Computed values

r2SCAN predicts that YPd2In2 (P21/m) has an elastic stiffness constant C46 of -0.9 GPa.
r2SCAN predicts that CaYAgSn (F-43m) has an elastic stiffness constant C11 of 89.4 GPa, an elastic stiffness constant C12 of 41.1 GPa and an elastic stiffness constant C44 of 36.6 GPa.